Computed values

With DFT-r2SCAN, we obtain for Ca2Ni6SiB (R-3m) a zz component of the Ca electric-field-gradient tensor in its principal axis system of -0.19 ×10²¹ V/m², an EFG asymmetry parameter η at the Ca site of 0.00, a Ca quadrupolar coupling constant C_Q (absolute value) of 0.189 MHz, a maximum calcium nuclear quadrupole resonance (NQR) frequency of 0.040 MHz, a zz component of the Ni electric-field-gradient tensor in its principal axis system of -1.67 ×10²¹ V/m² and an EFG asymmetry parameter η at the Ni site of 0.19.
With DFT-r2SCAN, we obtain for ScAg2 (I4/mmm) a temperature coefficient of resistance (TCR) at room temperature of 0.36 % per K, a resistivity ρ at T = 77 K of 1.6 micro-ohm cm, an electrical resistivity ρ at room temperature of a 8 nm wire oriented along the most favourable of the three axes of 23 micro-ohm cm, a current-weighted MFP at room temperature of 19 nm, a Drude momentum relaxation time at room temperature of 27 fs and a Wiedemann–Franz electronic thermal conductivity at room temperature of 79 W/(m K).
With r2SCAN+rVV10, we obtain for VMnP (No. 62) a maximum atomic magnetic moment μ_max of 2.15 Bohr magnetons, a magnetization of 0.00 T, an unsigned degree of spin polarisation at E_F of 0.00 % and a FM stabilisation energy against the most favourable competing order of -69 meV per magnetic atom.
With r2SCAN+rVV10, we obtain for the I4_1/a CaZnF4 (001)/Fm-3m Xe (111) interface a work of separation W_sep of 0.16 J m-2, a shortest interatomic distance across the interface of 3.48 angstrom and an interfacial dipole energy of 0.12 eV.